tetragonal InSnBi (I4₁md, tetragonal) was studied in anisotropic Eliashberg theory in r²SCAN, where its Tc within anisotropic Migdal-Eliashberg theory at the r2SCAN level equals 4.6 K.